compound	symmetry	system	functional	remark	result
Mg₂(SeO₃)F₂	Pnma	Ho replacing Mg	r2SCAN with HSE06 band edges	-	300 K emission peak width (FWHM) for capture of a VBM hole by the -1 charge state 0.72 eV
rock-salt BaSe	Fm-3m	K on Ba's site	r2SCAN+rVV10 with HSE06 band edges	further charges may be stable	emission FWHM at 300 K for electron capture in charge state 0 0.31 eV